Calculated properties

r2SCAN+U predicts that K$_2$ZnNiF$_6$ (Fm$\bar{3}$m) has a field gradient Vzz (K) of 0.00 ×10²¹ V/m², a field gradient Vzz (Zn) of 0.016 ×10²¹ V/m², a field gradient's asymmetry (Zn) of 0.00, a quadrupole coupling size (Zn) of 0.048 MHz, a highest NQR line (Zn) of 0.014 MHz and a field gradient Vzz (Ni) of 0.00 ×10²¹ V/m².
r2SCAN+rVV10 shifted to the HSE06 gap predicts that AgPb2PaS5 (Cmc21) has a refractive index at 589 nm (along a) of 3.26, a refractive index at 589 nm (along b) of 3.26 and a refractive index at 589 nm (along c) of 2.98.
r2SCAN+rVV10 gives Fm$\bar{3}$m PbS(100) covered by Fm$\bar{3}$m Ir(100) a shortest distance across of 2.37 Å.
r2SCAN+rVV10 with HSE06 band edges gives substitutional magnesium on the lanthanum site (Mg_La) in SnCuLa3Se7 (P63) (remark: further charges may be stable) a zero phonon line (electron capture at charge 0) of 1.70 eV, a relaxation energy (electron capture at charge 0) of 0.31 eV, an emission peak if radiative (electron capture at charge 0) of 1.39 eV and an emission width at 300 K (electron capture at charge 0) of 0.30 eV.